Calculated properties

1. Hg3BiSbS2Cl8 [Cm]: r2SCAN+D3(BJ) volume of the unit cell (Z = 2) 798.4 Å³
2. HgZnTe<sub>2</sub> [P3m1, No. 156]: Stillinger-Weber (force field) volume of the unit cell 617.8 Å³, number of atoms in the cell 20
3. TiHfCAs [P4/mmm, No. 123]: DFT-LDA volume of the unit cell (Z = 1) 58.75 Å³
4. Ni<sub>2</sub>Ge<sub>2</sub>TeSe [P2<sub>1</sub>, No. 4]: PET-OMat-S (machine-learned potential) volume of the unit cell 212.7 Å³, number of atoms in the cell 12